First-principles data

## Ga₇BiLa₂₄O₄₈ (Cm)
r2SCANh results
average volume per atom: 15.9 Å³/atom

## GaFe₄Ge₃ (R3)
r2SCAN meta-GGA results
Fe–Ge nearest-neighbor distance: 2.35 Å
Fe–Ga nearest-neighbor distance: 2.45 Å

## GaNiTa (F-43m)
PET-OMat-S (machine-learned potential) results
Hill shear modulus: 84.59 GPa
VRH-averaged elastic modulus E: 216.1 GPa
elastic tensor component C11: 272.1 GPa
elastic tensor component C12: 106.2 GPa
elastic tensor component C44: 85.69 GPa
Poisson's ratio (Hill): 0.277

## beta-Si3N4 (P63/m), P on Si's site next to interstitial O
HSE06 hybrid DFT results
remark: the host may rearrange around P_Si–O_i(-3)
metastable (-2/-3) CTL above the VBM: 3.75 eV
metastable (-2/-3) CTL below the CBM: 2.02 eV